hexagonal SnAuCe (space group P6_3mc) by r2SCAN => ΔE_hull 0.0 meV/atom, cohesive energy (E_coh) 4.45 eV per atom, ρ_calc 9.92 g/cm³, DFT+SOC formation energy -0.912 eV per atom
orthorhombic UCe2Se5 (space group Pnma) by r²SCAN+rVV10 => ΔE_hull 0.0 meV/atom, cohesive energy (E_coh) 5.53 eV per atom, ρ_calc 7.33 g/cm³
monoclinic C12H8O4Pb (space group C2/c) by r²SCAN+rVV10 => ΔE_hull 183 meV/atom, cohesive energy (E_coh) 5.36 eV per atom, ρ_calc 2.74 g/cm³, DFT+SOC formation energy -0.321 eV per atom
monoclinic C12H21F2NO3S (space group P2_1) by r²SCAN+rVV10 => ΔE_hull 205 meV/atom, cohesive energy (E_coh) 4.35 eV per atom, ρ_calc 1.39 g/cm³
monoclinic GaLaBaS4 (space group P2_1/m) by r²SCAN+rVV10 => ΔE_hull 4 meV/atom, cohesive energy (E_coh) 5.08 eV per atom, ρ_calc 4.39 g/cm³
orthorhombic Ag2SiTe3 (space group Cmc2_1) by r²SCAN+rVV10 => ΔE_hull 22 meV/atom, cohesive energy (E_coh) 3.17 eV per atom, ρ_calc 5.80 g/cm³, DFT+SOC formation energy -0.054 eV per atom
monoclinic Pb2CuO9PS (space group P2_1/m) by r2SCAN => ΔE_hull 29 meV/atom, cohesive energy (E_coh) 4.57 eV per atom, ρ_calc 6.19 g/cm³, DFT+SOC formation energy -1.556 eV per atom
cubic MgHo2Se4 (space group Fd-3m) by r²SCAN+rVV10 (remark: 4f levels left out) => ΔE_hull 6 meV/atom, ρ_calc 5.81 g/cm³
rhombohedral Tl2LiSbO6 (space group R3) by r2SCAN => ΔE_hull 29 meV/atom, cohesive energy (E_coh) 3.82 eV per atom, ρ_calc 8.43 g/cm³, DFT+SOC formation energy -1.266 eV per atom
trigonal SnScKF6 (space group P3) by r2SCAN => ΔE_hull 76 meV/atom, cohesive energy (E_coh) 4.83 eV per atom, ρ_calc 3.66 g/cm³, DFT+SOC formation energy -3.337 eV per atom
orthorhombic BaZrO3 (BZO) (space group Imma) by r2SCAN => ΔE_hull 0.0 meV/atom, cohesive energy (E_coh) 6.85 eV per atom, ρ_calc 6.18 g/cm³; vs observed: BaZrO3 (cubic, Pm-3m): density 6.26 g/cm³ (theoretical density)
rhombohedral UDyCa2O6 (space group R3) by r²SCAN+U (remark: 4f levels left out) => ΔE_hull 2 meV/atom, ρ_calc 6.53 g/cm³, total moment (4f moments not included) 1 μB per formula unit
Rb3KTe2 (space group P-4m2) by r²SCAN+rVV10 => ΔE_hull 23 meV/atom, cohesive energy (E_coh) 2.59 eV per atom, ρ_calc 3.09 g/cm³, DFT+SOC formation energy -1.184 eV per atom
monoclinic Nb3Li2Cl9 (space group C2/m) by r2SCAN => ΔE_hull 25 meV/atom, cohesive energy (E_coh) 4.11 eV per atom, ρ_calc 2.83 g/cm³
monoclinic MnCaO2Cl (space group C2/m) by r²SCAN+U => ΔE_hull 13 meV/atom, ρ_calc 3.33 g/cm³
Cs3Ce3ThSe8 (space group R-3m) by r²SCAN+rVV10 => ΔE_hull 11 meV/atom, cohesive energy (E_coh) 4.90 eV per atom, ρ_calc 5.03 g/cm³, DFT+SOC formation energy -2.014 eV per atom